- orthorhombic LaInO3 [Pnma], In vacancy: HSE06 (remark: further charges may be stable) E(3+/+) - E_VBM 0.57 eV, E_CBM - E(3+/+) 3.73 eV, E(+/3-) - E_VBM 1.23 eV, E_CBM - E(+/3-) 3.08 eV
- BaAg2GaSe4 [I222, No. 23]: r2SCAN+rVV10 electric field gradient (EFG) V_zz at gallium nuclei 1.10 ×10²¹ V/m², EFG asymmetry parameter η at the Ga site 0.55, Ga quadrupolar coupling constant C_Q (absolute value) 4.56 MHz, highest nuclear quadrupole resonance frequency of gallium 2.39 MHz, electric field gradient (EFG) V_zz at selenium nuclei -25.5 ×10²¹ V/m², EFG asymmetry parameter η at the Se site 0.21
- Sc3ZrN4 [Cmmm]: r²SCAN absorption cross section per unit volume of a small sphere in water from 400 to 700 nm 4.1 μm²/μm³, absorption cross section per unit volume of a small sphere in water from 700 to 1350 nm 34 μm²/μm³
- CaYAsS [R3m, No. 160]: r²SCAN B_0 66 GPa
- MnNb [Pm-3m, No. 221]: GGA-PBEsol (remark: without LO-TO splitting) highest phonon wavenumber at q = 0 (without LO–TO splitting) 235 cm-1
- Y5Ni19 [R-3m, No. 166]: r2SCAN with spin–orbit coupling spin magnetisation 0.19 T
- aluminum yttrium oxynitride glass (Y/(Al+Y) = 0.46, N/(N+O) = 0.12): r2SCAN+rVV10 (remark: a learned potential made the glass; this method failed its lab check; its conductivities tend to be low) Allen-Feldman thermal conductivity at 100 K 0.443 W/m·K, Allen-Feldman thermal conductivity at 150 K 0.633 W/m·K, Allen-Feldman thermal conductivity at 200 K 0.771 W/m·K, Allen-Feldman thermal conductivity at 250 K 0.870 W/m·K, Allen-Feldman thermal conductivity at 400 K 1.03 W/m·K, Allen-Feldman thermal conductivity at 500 K 1.08 W/m·K
- film of α-MoB (001) on orthorhombic antiperovskite Sr3SiO (010): r2SCAN+rVV10 with HSE06 band edges (remark: this method failed a lab check: a barrier's change between two metals on one substrate) electron injection barrier 0.95 eV, hole injection barrier -0.27 eV
- Ca3TeO6 [P21/c, No. 14]: r²SCAN B_0 126 GPa
- Ba2SrPoO6 [R-3, No. 148]: r²SCAN computed minimum direct band gap with spin-orbit coupling 2.69 eV
- tetragonal TlInSe2 (211)/monoclinic Ga2O3 (100) heterostructure: r2SCAN+rVV10 with HSE06 band edges band offset VBM(TlInSe2) − VBM(Ga2O3) 3.25 eV
- ordered Cs2CaTe0.5S1.5 [Cm, No. 8]: GGA-PBEsol V/N 39 Å^3/atom